First-principles data

compound	space group	functional	result
TiCu₂Zn	P4/mmm	HSE	unit cell volume (Z = 1) 54.73 Å³
MoCu₄	R3̄m	r²SCAN	unit cell volume (hexagonal axes) 188.2 Å³; number of formula units Z 3
ReNb₂WSe₈	P6̄m2	rev-vdW-DF2	conventional cell volume (12 atoms) 252.9 Å³
Fe7Pt	Pmmm	HSE	unit cell volume 103.1 Å³; number of formula units Z 1
Sr3HfTiO7	I4mm	MACE-MPA-0 (machine-learned potential)	unit cell volume (24 atoms) 340.1 Å³
NaCa₄Mg₄In	P4/m	r²SCAN	cell volume V 300.3 Å³; number of atoms in the cell 10; volume per atom 30.03 Å³
Cu₄SnP₁₀	R3m	GGA-PBE	unit cell volume (hexagonal axes) 839.6 Å³; number of formula units Z 3
Ti3Hg2B4	P-3m1	r2SCAN+rVV10	unit cell volume (Z = 1) 108.7 Å³; volume per atom 12.08 Å³
CsTlPb2F6	R3	r2SCAN+rVV10	unit-cell volume (hexagonal axes, 30 atoms) 610.8 Å³
CaTlSbI₄Br₂	C2	GGA-PBEsol	cell volume V 730.0 Å³; number of formula units Z 2
Cu₃Ni₂Re₂O₁₂	Pn3̄	r2SCAN+U	cell volume V 401.3 Å³; number of atoms in the cell 38
TiRhPt	Imm2	MS-PBEl	unit cell volume (6 atoms) 88.52 Å³; volume per atom 14.75 Å³